First-principles data

CuAuGa (I4mm) / DFT-r2SCAN / average net Bader charge per Cu atom: 0.17 e / average net Bader charge per Au atom: -0.70 e / average net Bader charge per Ga atom: 0.53 e